Computed values

Calculations on GeSc₂Te₄ in #160 with DFT-LDA yield a volume of 27 Å³ per atom.
Calculations on K2TlSbCl6 in R3 with r²SCAN+rVV10 yield a band centre from the valence band top (filled shells, Sb 5s) of -7.54 eV, an electrons per atom (filled shells, Sb 5p) of 1.9, an electrons per atom (filled shells, Cl 3p) of 5.5 and a band centre from the valence band top (filled shells, Cl 3p) of -2.66 eV.
Calculations on BaCa4Au5 in P4/mmm with r2SCAN meta-GGA yield a colour CIELAB (L*) of 68, a colour CIELAB (a*) of 18, a colour CIELAB (b*) of -4 and a colour CIELAB (C*) of 19.
With r2SCAN meta-GGA, we obtain for TiHfN₂ in #166 a colour CIELAB (L*) of 89, a colour CIELAB (a*) of -2, a colour CIELAB (b*) of 26 and a colour CIELAB (C*) of 26.
Calculations on Hf₃Si₅ in #189 with DFT (PBEsol) yield a bulk modulus of 137 GPa.
With r2SCAN meta-GGA, we obtain for Au₄CaBa in #191 a volume of 25 Å³ per atom.
With r2SCAN meta-GGA, we obtain for AmB₄O₈ in #15 a magnetisation of 0.52 T.
With HSE06 hybrid DFT, we obtain for Pb substituting for Pt in A15 Mo3Pt in Pm-3n (1 in 8) a substitution energy of 1.9 eV.
With r²SCAN+U, we obtain for SrMgNi(PO4)2 in P-1 an energy above hull of 0.0 meV/atom and a density of 3.94 g/cm³.
With r2SCAN meta-GGA, we obtain for B₇N₅P₂ in #119 (at 5 GPa) a lowest optical phonon at the zone centre (negative if imaginary) of 219.3 cm⁻¹, a mean lattice thermal conductivity at 300 K of 193.1 W/(m K), a lattice thermal conductivity across the c axis at 300 K of 234.0 W/(m K) and a mean lattice thermal conductivity at 300 K with a single isotope of each element of 219.2 W/(m K).
With r²SCAN with HSE06 band edges, we obtain for crystalline HfZrC2 on amorphous ZrO2 with 7 O/nm² between them (remark: a learned potential made the glass; doubtful) a hole barrier of 4.333 eV.
Calculations on an orthorhombic ZrGeTe₄(010)/tetragonal InGaSb₂(100) [zincblende (110)] junction with r²SCAN+rVV10 with HSE06 band edges yield a valence offset (film less substrate) of 0.02 eV and a conduction offset (film less substrate) of 0.55 eV.
With r2SCAN meta-GGA, we obtain for Ru₂DySi₂ in #139 a states at the Fermi level per eV per atom of its element (Dy 5d) of 0.53, a states at the Fermi level per eV per atom of its element (Ru 4d) of 0.48 and a states at the Fermi level per eV per atom of its element (Si 3p) of 0.17.
With r²SCAN+rVV10 shifted to the HSE06 gap, we obtain for Cs₂PoI₆ in #225 a direct absorption at 589 nm of 0.00 per μm and an efficiency of an ideal solar cell 0.5 μm thick by direct absorption of 11.1 %.
Calculations on InZnAu₄Sr in #119 with r2SCAN meta-GGA yield a mean Bader charge (Sr) of 1.45 e, a mean Bader charge (Au) of -0.64 e, a mean Bader charge (Zn) of 0.44 e and a mean Bader charge (In) of 0.68 e.
Calculations on h-MgO in #194 with r²SCAN+rVV10 yield a net moment of 0.0 μB per atom.
Calculations on ZrSnSi2O8 in I-4 (-3% biaxial strain in the (001) plane) with r2SCAN meta-GGA yield a mean electron mass of 0.52 electron masses.
With r²SCAN+rVV10 with HSE06 band edges, we obtain for As on Te's site in BaTe3 in P-421m (site 2c at 0 0.5 0.12, in the growth that favours it most) (remark: further charges may be stable) a formation energy with Fermi level in mid gap of 0.61 eV.
With HSE06 hybrid DFT, we obtain for RhZn₂O₄ in #91 a sizes of the largest moments within atomic spheres (Rh) of 0.59 μB.
Calculations on ZnSc₃C in #221 with r2SCAN meta-GGA yield a net moment of 0.2 μB per atom.
With r2SCAN meta-GGA, we obtain for ZnCdCa₂Se₄ in #38 an onset of strong absorption (10 per μm) of 3.270 eV, a reflectance at 589 nm of 19.05 %, a refractive index at 589 nm of 2.549, an extinction coefficient at 589 nm of 0.016, a refractive index at 193 nm of 1.757 and an extinction coefficient at 193 nm of 1.361.
With r²SCAN+U, we obtain for CrCaF₄ in #140 a field gradient Vzz (Ca) of 1.36 ×10²¹ V/m², a field gradient's asymmetry (Ca) of 0.00, a quadrupole coupling size (Ca) of 1.34 MHz, a highest NQR line (Ca) of 0.288 MHz, a field gradient Vzz (Cr) of -0.36 ×10²¹ V/m² and a field gradient's asymmetry (Cr) of 0.96.
Calculations on PbSr₅S₆ in #12 with r²SCAN+rVV10 yield an energy above hull of 6 meV/atom, a cohesive energy of 4.79 eV/atom, a density of 4.28 g/cm³ and a formation energy with spin-orbit coupling of -2.163 eV/atom.
Calculations on VPtB₅P₆O₂₆ in #3 (temperature: 300) with Boltzmann equation in r²SCAN yield a mean lattice thermal conductivity at 300 K by the Boltzmann equation in r2SCAN of 12.99 W/(m K), a lattice thermal conductivity in r2SCAN at 300 K in the worst direction of 4.16 W/(m K), a ratio of the lattice thermal conductivity in r2SCAN at 300 K in the best direction to that in the worst of 4.3, a mean width of the phonons, as a share of their frequency, in r2SCAN at 300 K of 0.8 % and a share of the lattice thermal conductivity that is tunnelling between modes at 300 K by the Boltzmann equation in r2SCAN of 4.58 %.
With r²SCAN+rVV10 with HSE06 band edges, we obtain for a cubic zinc selenide (110)/tetragonal zinc tin phosphide (110) junction (remark: not checked against measurements) a valence offset (film less substrate) of -0.53 eV and a conduction offset (film less substrate) of 0.09 eV.
Calculations on K2Na2VMo3O12 in P4mm (no spin) with r2SCAN meta-GGA yield a density of 4.73 g/cm³, a cohesive energy of 5.24 eV/atom and a states at Fermi level of 0.20 per eV per atom.
With r2SCAN meta-GGA, we obtain for Al₃Th in #194 a states at Fermi level with spin-orbit coupling of 0.55 per eV per atom.
With r2SCAN meta-GGA, we obtain for BaZn₃V₂O₁₀H₂ in #166 a field gradient Vzz (Ba) of -17.3 ×10²¹ V/m², a field gradient's asymmetry (Ba) of 0.00, a quadrupole coupling size (Ba) of 98.8 MHz, a highest NQR line (Ba) of 49.4 MHz, a field gradient Vzz (Zn) of -8.68 ×10²¹ V/m² and a field gradient's asymmetry (Zn) of 0.22.
With r2SCAN meta-GGA, we obtain for UThNa₂N₄ in #10 an electron density of states mass of 6.2 m_e, an effective density of conduction states at 300 K of 3.9e+20 per cm³, a distance to the next conduction band of 0.26 eV, a hole mass of 1.2 m_e, a hole density of states mass of 1.8 m_e and an effective density of valence states at 300 K of 6e+19 per cm³.
Calculations on PtCa₆Ba₂ in #225 with r2SCAN meta-GGA yield a net spin moment (with spin-orbit coupling) of 0.27 μB per formula unit.
Calculations on the Te_Sb–Te_Sb center in GaSb-I with r2SCAN meta-GGA yield a lowest energy found relative to the nearest pair (charge +2, 6.13 Å apart) of -0.07 eV.
With HSE06 hybrid DFT, we obtain for Cs3Sc2PuTe6 in C2/m a theoretical least direct gap of 1.77 eV.